DFT results

| Formula | Space group | Functional | Result |
|---|---|---|---|
| WMoRu5Ag | Amm2 | HISS | unit-cell volume 223.3 Å³; number of formula units Z 2 |
| UAs2 | P4/nmm | GGA-PBEsol | volume of the conventional unit cell (Z = 2) 121.0 Å³ |
| Sc3S2 | R-3m | r²SCAN | cell volume (hexagonal axes, 15 atoms) 295.9 Å³; volume per atom 19.73 Å³ |
| Ni3Co4Ga | P4/mmm | r²SCAN | unit cell volume (8 atoms) 88.56 Å³ |
| In8BiAs7 | F-43m | GGA-PBEsol | unit cell volume 1876 Å³; number of formula units Z 4 |
| RuNi8 | I4/mmm | GGA-PBEsol | unit-cell volume 194.0 Å³; number of atoms in the cell 18 |
| AgAl2Te4 | P-42m | AM05 | unit-cell volume (7 atoms) 218.5 Å³ |
| RbP4N7 | Pnma | r²SCAN | volume of the conventional unit cell 574.6 Å³; number of formula units Z 4 |